Computed values

| compound | symmetry | case | method | remark | result |
|---|---|---|---|---|---|
| Si33.33O66.67 glass | - | Ge on the Si site (Ge_Si), site average | HSE06 | this method failed its lab check; a learned potential made the glass; HSE06 spreads holes too much in silica | Hubbard correlation energy U_eff of the center with charge -1 -0.32 eV |
| PbErInCl6 | P-31c | - | r2SCAN+rVV10 | - | Vzz(Pb) 6.01 ×10²¹ V/m²; EFG asymmetry (Pb) 0.00; Vzz(In) 0.94 ×10²¹ V/m²; EFG asymmetry (In) 0.00; absolute value of the nuclear quadrupole coupling constant of indium 17.6 MHz; highest NQR transition frequency for In 2.94 MHz |